Ag₂Al₂S₃Te in C2 by HSE06 -> cell volume (16 atoms) 375.6 Å³, volume per atom 23.47 Å³
Ga₃P₂As in P3m1 by GFN1-xTB (tight binding) -> cell volume 138.0 Å³, number of formula units Z 1
rock salt CaTe by PBE -> volume of the conventional unit cell 262.0 Å³, number of formula units Z 4
BaBiO3 in Pm-3m by MACE-MPA-0 (machine-learned potential) -> cell volume V 86.56 Å³, number of atoms in the cell 5, volume per atom 17.31 Å³